[r²SCAN+U shifted to the HSE06 gap] rutile-type VF2: zero-frequency electronic refractive index = 1.56, optical dielectric constant = 2.42, index of refraction at 589 nm = 1.57, Δn(λ → ∞) = 0.014, birefringence value (Δn) at λ = 589 nm = 0.014, Abbe coefficient = 53
[r²SCAN+rVV10 shifted to the HSE06 gap] PtK2S15 (Cc): zero-frequency electronic refractive index = 2.41, optical dielectric constant = 5.80, index of refraction at 589 nm = 2.66, Δn(λ → ∞) = 0.078, birefringence value (Δn) at λ = 589 nm = 0.131, photon energy at which the direct absorption coefficient reaches 1 μm⁻¹ = 2.72 eV
[r²SCAN shifted to the HSE06 gap + SOC] YBi3Se6 (P21/m): zero-frequency electronic refractive index = 3.74, optical dielectric constant = 14.0, index of refraction at 589 nm = 4.35, Δn(λ → ∞) = 0.176, birefringence value (Δn) at λ = 589 nm = 0.810, photon energy at which the direct absorption coefficient reaches 1 μm⁻¹ = 0.99 eV
[r²SCAN+rVV10 shifted to the HSE06 gap] C3H8N4O2 (P21/c): zero-frequency electronic refractive index = 1.70, optical dielectric constant = 2.89, index of refraction at 589 nm = 1.74, Δn(λ → ∞) = 0.376, birefringence value (Δn) at λ = 589 nm = 0.429, Abbe coefficient = 24
[r²SCAN+rVV10 shifted to the HSE06 gap] YCsSiS4 (P21): zero-frequency electronic refractive index = 2.13, optical dielectric constant = 4.54, index of refraction at 589 nm = 2.20, Δn(λ → ∞) = 0.063, birefringence value (Δn) at λ = 589 nm = 0.077, Abbe coefficient = 22
[r²SCAN+rVV10 shifted to the HSE06 gap] C12H24N3O12Tb (R3): zero-frequency electronic refractive index = 1.62, optical dielectric constant = 2.61, index of refraction at 589 nm = 1.63, Δn(λ → ∞) = 0.041, birefringence value (Δn) at λ = 589 nm = 0.041, Abbe coefficient = 57
[r²SCAN shifted to the HSE06 gap] Sr3SiO5 (P4/ncc): zero-frequency electronic refractive index = 1.76, optical dielectric constant = 3.10, index of refraction at 589 nm = 1.78, Δn(λ → ∞) = 0.005, birefringence value (Δn) at λ = 589 nm = 0.005, Abbe coefficient = 54; vs measured: refractive index 1.785 (at 589 nm, least principal value)
[r²SCAN shifted to the HSE06 gap] ZrLi2Se2S (Immm): zero-frequency electronic refractive index = 2.84, optical dielectric constant = 8.04, index of refraction at 589 nm = 3.41, Δn(λ → ∞) = 0.404, birefringence value (Δn) at λ = 589 nm = 0.771, photon energy at which the direct absorption coefficient reaches 1 μm⁻¹ = 1.75 eV
[r²SCAN+rVV10 shifted to the HSE06 gap] C24H24CuN6O14S2 (P-1): zero-frequency electronic refractive index = 1.74, optical dielectric constant = 3.03, index of refraction at 589 nm = 1.78, Δn(λ → ∞) = 0.208, birefringence value (Δn) at λ = 589 nm = 0.227, Abbe coefficient = 27
[r²SCAN shifted to the HSE06 gap] InY2O4Br (Cmcm): zero-frequency electronic refractive index = 1.94, optical dielectric constant = 3.75, index of refraction at 589 nm = 1.97, Δn(λ → ∞) = 0.010, birefringence value (Δn) at λ = 589 nm = 0.011, Abbe coefficient = 37
[r²SCAN+rVV10 shifted to the HSE06 gap] AuLiBr4 (P21/c): zero-frequency electronic refractive index = 2.38, optical dielectric constant = 5.68, index of refraction at 589 nm = 2.98, Δn(λ → ∞) = 0.387, birefringence value (Δn) at λ = 589 nm = 0.670, photon energy at which the direct absorption coefficient reaches 1 μm⁻¹ = 2.00 eV
[r²SCAN shifted to the HSE06 gap] HgBiKF6 (P-31c): zero-frequency electronic refractive index = 1.59, optical dielectric constant = 2.52, index of refraction at 589 nm = 1.61, Δn(λ → ∞) = 0.077, birefringence value (Δn) at λ = 589 nm = 0.085, Abbe coefficient = 34
[r²SCAN shifted to the HSE06 gap] ScPrS3 (Pnma): zero-frequency electronic refractive index = 2.60, optical dielectric constant = 6.75, index of refraction at 589 nm = 2.79, Δn(λ → ∞) = 0.060, birefringence value (Δn) at λ = 589 nm = 0.083, Abbe coefficient = 10
[r²SCAN shifted to the HSE06 gap] Hg2Zn2O2(SO4)2·H2O (Pbcm): zero-frequency electronic refractive index = 1.79, optical dielectric constant = 3.19, index of refraction at 589 nm = 1.81, Δn(λ → ∞) = 0.096, birefringence value (Δn) at λ = 589 nm = 0.105, Abbe coefficient = 46
[r²SCAN shifted to the HSE06 gap] PaMnSe3 (Cmcm): zero-frequency electronic refractive index = 3.54, optical dielectric constant = 12.6, index of refraction at 589 nm = 3.20, Δn(λ → ∞) = 0.976, birefringence value (Δn) at λ = 589 nm = 1.316, photon energy at which the direct absorption coefficient reaches 1 μm⁻¹ = 1.25 eV
[r²SCAN+rVV10 shifted to the HSE06 gap] In2Se3 (C2/m): zero-frequency electronic refractive index = 3.03, optical dielectric constant = 9.21, index of refraction at 589 nm = 3.39, Δn(λ → ∞) = 0.082, birefringence value (Δn) at λ = 589 nm = 0.232, photon energy at which the direct absorption coefficient reaches 1 μm⁻¹ = 1.21 eV; vs measured: In2Se3 (phase not stated): electronic permittivity 9.53
[r²SCAN+U shifted to the HSE06 gap] NiCr3(SO4)6 (R3): zero-frequency electronic refractive index = 2.34, optical dielectric constant = 5.48, index of refraction at 589 nm = 1.38, Δn(λ → ∞) = 0.366, birefringence value (Δn) at λ = 589 nm = 0.250, photon energy at which the direct absorption coefficient reaches 1 μm⁻¹ = 1.07 eV
[r²SCAN shifted to the HSE06 gap] InMg2AgS4 (I-42m): zero-frequency electronic refractive index = 2.18, optical dielectric constant = 4.75, index of refraction at 589 nm = 2.29, Δn(λ → ∞) = 0.014, birefringence value (Δn) at λ = 589 nm = 0.024, Abbe coefficient = 12
[r²SCAN shifted to the HSE06 gap] RbZn2BO3Br2 (R32): zero-frequency electronic refractive index = 1.60, optical dielectric constant = 2.57, index of refraction at 589 nm = 1.62, Δn(λ → ∞) = 0.045, birefringence value (Δn) at λ = 589 nm = 0.050, Abbe coefficient = 43
[r²SCAN+U+rVV10 shifted to the HSE06 gap] TiTlCs2Br6 (P-1): zero-frequency electronic refractive index = 1.90, optical dielectric constant = 3.62, index of refraction at 589 nm = 1.97, Δn(λ → ∞) = 0.025, birefringence value (Δn) at λ = 589 nm = 0.028, photon energy at which the direct absorption coefficient reaches 1 μm⁻¹ = 2.84 eV
[r²SCAN+rVV10 shifted to the HSE06 gap] TmAgP2Se6 (P-31c): zero-frequency electronic refractive index = 2.66, optical dielectric constant = 7.10, index of refraction at 589 nm = 2.91, Δn(λ → ∞) = 0.296, birefringence value (Δn) at λ = 589 nm = 0.382, photon energy at which the direct absorption coefficient reaches 1 μm⁻¹ = 2.65 eV
[r²SCAN+U shifted to the HSE06 gap] Co2Na7O6 (Cc): zero-frequency electronic refractive index = 1.73, optical dielectric constant = 2.99, index of refraction at 589 nm = 1.80, Δn(λ → ∞) = 0.101, birefringence value (Δn) at λ = 589 nm = 0.124, photon energy at which the direct absorption coefficient reaches 1 μm⁻¹ = 2.55 eV
[r²SCAN shifted to the HSE06 gap] IrLi3O4 (C2/m): zero-frequency electronic refractive index = 2.35, optical dielectric constant = 5.51, index of refraction at 589 nm = 2.68, Δn(λ → ∞) = 0.562, birefringence value (Δn) at λ = 589 nm = 0.857, photon energy at which the direct absorption coefficient reaches 1 μm⁻¹ = 2.28 eV
[r²SCAN+rVV10 shifted to the HSE06 gap] GeSb2Se4 (R3m): zero-frequency electronic refractive index = 5.64, optical dielectric constant = 31.8, index of refraction at 589 nm = 5.35, Δn(λ → ∞) = 0.428, birefringence value (Δn) at λ = 589 nm = 0.670, photon energy at which the direct absorption coefficient reaches 1 μm⁻¹ = 0.33 eV